Task: estimate the DFT-r2SCAN result for BaRu2Si2 in Fddd.
Answer: interband ε_2 at 3 eV 9.9 and interband ε_2 at 5 eV 6.9

Task: estimate the DFT-r2SCAN result for Ag4 Ga1 Sn3 Sr2 in No. 115.
Answer: interband ε_2 at 0.5 eV 60, interband ε_2 at 0.75 eV 39, interband ε_2 at 1 eV 24, interband ε_2 at 1.25 eV 23, interband ε_2 at 1.5 eV 15 and interband ε_2 at 2 eV 7.1

Task: estimate the DFT-r2SCAN result for Ca2PdP2 in C2/m.
Answer: interband ε_2 at 3 eV 11 and interband ε_2 at 5 eV 7.0

Q: What does DFT-r2SCAN give for CaMg3Pd in Pnma?
A: The interband ε_2 at 3 eV is 3.5 and the interband ε_2 at 5 eV is 2.7.

Task: estimate the DFT-r2SCAN result for Nb2AuAl3 in P63/mmc.
Answer: interband ε_2 at 0.5 eV 49, interband ε_2 at 0.75 eV 45, interband ε_2 at 1 eV 38, interband ε_2 at 1.25 eV 31, interband ε_2 at 1.5 eV 25 and interband ε_2 at 2 eV 25

Q: What does DFT-r2SCAN give for Hf4 Rh5 Zr1 in No. 123?
A: The interband ε_2 at 3 eV is 8.6 and the interband ε_2 at 5 eV is 13.

Task: estimate the DFT-r2SCAN result for Au4 In1 Sc3 in No. 123.
Answer: interband ε_2 at 3 eV 12 and interband ε_2 at 5 eV 9.1

Task: estimate the DFT-r2SCAN result for La6 Ru2 Zn1 in No. 12.
Answer: interband ε_2 at 0.5 eV 110, interband ε_2 at 0.75 eV 55, interband ε_2 at 1 eV 38, interband ε_2 at 1.25 eV 29, interband ε_2 at 1.5 eV 25 and interband ε_2 at 2 eV 23

Task: estimate the DFT-r2SCAN result for Ga1 La4 Mg1 Zn2 in No. 166.
Answer: interband ε_2 at 0.5 eV 36, interband ε_2 at 0.75 eV 31, interband ε_2 at 1 eV 30, interband ε_2 at 1.25 eV 31, interband ε_2 at 1.5 eV 29 and interband ε_2 at 2 eV 24

Task: estimate the DFT-r2SCAN result for Np2N in P-3m1.
Answer: interband ε_2 at 0.5 eV 64, interband ε_2 at 0.75 eV 52, interband ε_2 at 1 eV 38, interband ε_2 at 1.25 eV 23, interband ε_2 at 1.5 eV 22 and interband ε_2 at 2 eV 22

Q: What does DFT-r2SCAN give for Ru2GaGe in P4/mmm?
A: The interband ε_2 at 0.5 eV is 25, the interband ε_2 at 0.75 eV is 7.0, the interband ε_2 at 1 eV is 3.6, the interband ε_2 at 1.25 eV is 2.6, the interband ε_2 at 1.5 eV is 3.2 and the interband ε_2 at 2 eV is 10.

Q: What does DFT-r2SCAN give for Co1 Ge1 U1 in No. 194?
A: The interband ε_2 at 0.5 eV is 19, the interband ε_2 at 0.75 eV is 20, the interband ε_2 at 1 eV is 34, the interband ε_2 at 1.25 eV is 34, the interband ε_2 at 1.5 eV is 27 and the interband ε_2 at 2 eV is 28.

Task: estimate the DFT-r2SCAN result for Ga2 Ge1 Pd1 Sr1 in No. 63.
Answer: interband ε_2 at 3 eV 12 and interband ε_2 at 5 eV 6.5

Q: What does DFT-r2SCAN give for Ca3Pd2Ge3 in Cmcm?
A: The interband ε_2 at 3 eV is 9.0 and the interband ε_2 at 5 eV is 5.9.

Q: What does DFT-r2SCAN give for ScPt6Ga in P4/mmm?
A: The interband ε_2 at 3 eV is 19 and the interband ε_2 at 5 eV is 9.6.

Q: What does DFT-r2SCAN give for Ag2 Sr1 Zn9 in No. 166?
A: The interband ε_2 at 0.5 eV is 89, the interband ε_2 at 0.75 eV is 73, the interband ε_2 at 1 eV is 68, the interband ε_2 at 1.25 eV is 45, the interband ε_2 at 1.5 eV is 39 and the interband ε_2 at 2 eV is 30.

Q: What does DFT-r2SCAN give for CoPt2 in P-3m1?
A: The interband ε_2 at 3 eV is 15 and the interband ε_2 at 5 eV is 5.6.

Task: estimate the DFT-r2SCAN result for Cu4 Ga3 In1 La2 in No. 115.
Answer: interband ε_2 at 3 eV 8.1 and interband ε_2 at 5 eV 8.0

Q: What does DFT-r2SCAN give for Ga4 Rh5 Y2 in No. 69?
A: The interband ε_2 at 3 eV is 8.3 and the interband ε_2 at 5 eV is 6.5.

Task: estimate the DFT-r2SCAN result for Au1 Cu1 Sc1 in No. 107.
Answer: interband ε_2 at 3 eV 11 and interband ε_2 at 5 eV 9.3

Task: estimate the DFT-r2SCAN result for Sr2Pt3Zn4Ga in P-4m2.
Answer: interband ε_2 at 0.5 eV 82, interband ε_2 at 0.75 eV 55, interband ε_2 at 1 eV 36, interband ε_2 at 1.25 eV 26, interband ε_2 at 1.5 eV 20 and interband ε_2 at 2 eV 16

Task: estimate the DFT-r2SCAN result for O7 Sr3 Ta2 in No. 139.
Answer: interband ε_2 at 0.5 eV 1.5, interband ε_2 at 0.75 eV 5.1, interband ε_2 at 1 eV 16, interband ε_2 at 1.25 eV 8.3, interband ε_2 at 1.5 eV 2.4 and interband ε_2 at 2 eV 0.65

Q: What does r2SCAN+rVV10 give for Hg1 Se8 Sn4 in No. 166?
A: The interband ε_2 at 3 eV is 9.0 and the interband ε_2 at 5 eV is 12.

Task: estimate the DFT-r2SCAN result for Hf3Rh5 in Pbam.
Answer: interband ε_2 at 3 eV 18 and interband ε_2 at 5 eV 15

Q: What does DFT-r2SCAN give for Al2 Ba1 Ir1 Zn1 in No. 123?
A: The interband ε_2 at 3 eV is 16 and the interband ε_2 at 5 eV is 7.7.

Task: estimate the DFT-r2SCAN result for Ba5Ge2Si in I4/mcm.
Answer: interband ε_2 at 3 eV 10 and interband ε_2 at 5 eV 5.5

Q: What does DFT-r2SCAN give for Au1 Ba1 Zn1 in No. 187?
A: The interband ε_2 at 3 eV is 4.3 and the interband ε_2 at 5 eV is 6.1.

Task: estimate the r2SCAN+rVV10 result for Pt1 Sr1 Te1 in No. 194.
Answer: interband ε_2 at 3 eV 9.4 and interband ε_2 at 5 eV 5.2

Task: estimate the DFT-r2SCAN result for Sc4Pt5Cu in P4/mmm.
Answer: interband ε_2 at 3 eV 8.8 and interband ε_2 at 5 eV 13

Task: estimate the DFT-r2SCAN result for P2 Pd7 Y1 in No. 139.
Answer: interband ε_2 at 3 eV 13 and interband ε_2 at 5 eV 9.1

Task: estimate the DFT-r2SCAN result for P7 Pd12 Sr2 in No. 147.
Answer: interband ε_2 at 0.5 eV 46, interband ε_2 at 0.75 eV 42, interband ε_2 at 1 eV 40, interband ε_2 at 1.25 eV 30, interband ε_2 at 1.5 eV 27 and interband ε_2 at 2 eV 15

Q: What does DFT-r2SCAN give for Sb4 Ti1 Zr3 in No. 146?
A: The interband ε_2 at 0.5 eV is 25, the interband ε_2 at 0.75 eV is 18, the interband ε_2 at 1 eV is 20, the interband ε_2 at 1.25 eV is 21, the interband ε_2 at 1.5 eV is 20 and the interband ε_2 at 2 eV is 18.